Computed values

crystal  space group  method  remark  enthalpy of mixing ΔH_mix from the Fmm2 end members Si2CGe and Si2SnGe [meV/atom]
Si6Sn2CGe3  Fmm2  MS-PBEl  doubtful: it includes the strain energy of another functional's geometry  38.61